Calculated properties

| crystal | space group | system | functional | result | measured |
|---|---|---|---|---|---|
| K2PtO6H6 | P-3 | - | r²SCAN+rVV10 | formation energy per atom -1.23 eV atom⁻¹ | - |
| Ga4C3 | R-3m | +0.8% biaxial strain in the (0001) plane | PET-OMat-S (machine-learned potential) | average volume per atom 12.9 A^3/atom | - |
| Sc6CBi2 | Fm-3m | - | r²SCAN | CIE L* 67; CIELAB a* 3; b* -1; C* (CIELAB color) 3 | - |
| Sr2Ru2NiIrAs4 | C222 | - | DFT-LDA | calculated E_gap 0.00 eV | - |
| C16H11OCl | P1 | - | r²SCAN+rVV10 | energy above the ground-state hull 200 meV atom⁻¹; cohesive energy of the solid 5.34 eV atom⁻¹; mass per unit volume 1.49 g/cm³ | - |
| alpha-La | - | - | BEEF-vdW | rigidity modulus μ of the isotropic aggregate 15.6 GPa; isotropic Young's modulus 38.8 GPa; isotropic transverse contraction ratio 0.247; c11 47.8 GPa; c12 18.5 GPa; c13 11.0 GPa | shear modulus 14.91 GPa (A3 (hexagonal)), Young's modulus 39 GPa (298 K), Poisson's ratio 0.288 (A3 (hexagonal)) |
| Sb2AsSe2 | C2/m | at 600 K | r²SCAN+rVV10 | grain-interior phonon thermal conductivity parallel to a at 100 nm grain size 0.33 W/(m·K); b-axis lattice thermal conductivity of a single 100 nm grain 1.5 W/(m·K); single-grain lattice thermal conductivity κl (c axis, 100 nm grain) 0.42 W/(m·K) | - |
| BiSc4AsSe2 | P2/m | - | r²SCAN | average QTAIM charge of Sc 1.60 e; average QTAIM charge of Bi -1.52 e; average QTAIM charge of As -1.86 e; average QTAIM charge of Se -1.52 e | - |